beta-InSe, (0001) plane strained biaxially by +2% by SevenNet-l3i5+D3(BJ) (machine-learned potential) => energy relative to the unstrained structure 5.723 meV/atom, mean biaxial stress (tension positive) 1.472 GPa
Ga2O3 (R3m, no. 160), (0001) plane strained biaxially by -0.5% by r2SCAN => energy relative to the unstrained structure 0.912 meV/atom, mean biaxial stress (tension positive) -2.638 GPa
α-cristobalite SiO2, (110) plane strained biaxially by +1% by Tersoff (force field) => energy relative to the unstrained structure 0.646 meV/atom, mean biaxial stress (tension positive) 0.685 GPa
Li2Ba2ZrS5 (C2/m), +1% biaxial strain in the (001) plane by WC => energy relative to the unstrained structure 1.405 meV/atom, mean biaxial stress (tension positive) 0.985 GPa
Al2In2STe3 (P3m1, no. 156), (0001) plane strained biaxially by -1% by MACE-MPA-0+D3(BJ) (machine-learned potential) => energy relative to the unstrained structure 1.389 meV/atom, mean biaxial stress (tension positive) -0.731 GPa
ScAuAl (P-62c), +1.6% biaxial strain in the (10-10) plane, other dimensions held by PET-OMat-S (machine-learned potential) => energy relative to the unstrained structure 6.615 meV/atom, mean biaxial stress (tension positive) 3.370 GPa
scheelite-type HfSiO4 (I41/a), -1.2% biaxial strain in the (110) plane by MACE-MPA-0 (machine-learned potential) => energy relative to the unstrained structure 3.517 meV/atom, mean biaxial stress (tension positive) -4.794 GPa
ceria (CeO2) (Fm-3m, no. 225), (110) plane strained biaxially by -4.5% by r2SCAN => energy relative to the unstrained structure 53.96 meV/atom, mean biaxial stress (tension positive) -14.92 GPa
Cu4BeZnGe2Se6Te2 (Pm), +1.6% biaxial strain in the (001) plane by BEEF-vdW => energy relative to the unstrained structure 3.684 meV/atom, mean biaxial stress (tension positive) 1.565 GPa
ZrS2I2 (P-1, no. 2), (001) plane strained biaxially by +1% by r²SCAN+D3(BJ) => energy relative to the unstrained structure 1.141 meV/atom, mean biaxial stress (tension positive) 0.630 GPa
fluorite-type In2Pt, strained +4.5% in shear between [110] and [001] by SevenNet-l3i5 (machine-learned potential) => energy relative to the unstrained structure 2.559 meV/atom, shearing stress 0.798 GPa
Si-III, +3% uniaxial strain parallel to [001] by SG4 => energy relative to the unstrained structure 7.326 meV/atom, longitudinal stress in uniaxial tension (+) or compression (−) 4.241 GPa